Sr₃HfGe₂O₉ [P3̄m1] was studied in DFT (r2SCAN), where its shear modulus equals 120 GPa, its Young's modulus (Y) equals 295 GPa, its Poisson's ratio σ equals 0.23, its calculated density equals 6.80 g/cm^3, its modulus of hydrostatic compression equals 184 GPa and its universal elastic anisotropy index equals 0.03.
Within DFT (r2SCAN), Zr₃Zn₃N [Fd3̄m] is found to have a shear modulus of 87 GPa and a Young's modulus (Y) of 215 GPa.
Within r2SCAN+rVV10, Gd4IrTe3 [P21/m] is found to have a shear modulus of 29 GPa and a Young's modulus (Y) of 74 GPa.
Within r2SCAN+rVV10, SrAl2Ge2 [P-3m1] is found to have a shear modulus of 45 GPa and a Young's modulus (Y) of 110 GPa.
SnO [Pbca] was studied in r2SCAN+rVV10, where its shear modulus equals 17 GPa and its Young's modulus (Y) equals 39 GPa.
Within DFT (r2SCAN), Ca2Ni2Rh3B4 [Fmmm] is found to have a shear modulus of 61.6 GPa, a Young's modulus (Y) of 165 GPa, a Poisson's ratio σ of 0.34, a calculated density of 6.37 g/cm^3, a modulus of hydrostatic compression of 167 GPa and a universal elastic anisotropy index of 0.88.
Within r2SCAN+rVV10, C₁₀H₂₂Br₂N₂ [C2/c] is found to have a shear modulus of 4.7 GPa, a Young's modulus (Y) of 12.6 GPa, a Poisson's ratio σ of 0.34, a calculated density of 1.67 g/cm^3, a modulus of hydrostatic compression of 12.2 GPa and a universal elastic anisotropy index of 1.8.
Within DFT (r2SCAN), Ba₂NdTi₃H₃O₆ [P6₃/mmc] is found to have a shear modulus of 59 GPa and a Young's modulus (Y) of 155 GPa.